Simulation summary

Compound, Space group, Functional, Magnitude of C_Q(Zn) [MHz], Frequency of the uppermost Zn NQR line [MHz], EFG tensor eigenvalue V_zz for Sn [×10²¹ V/m²], Asymmetry parameter of the electric field gradient at Sn
KZnSnTe₃, P2₁/m, r2SCAN+rVV10, 2.89, 0.818, 1.92, 0.76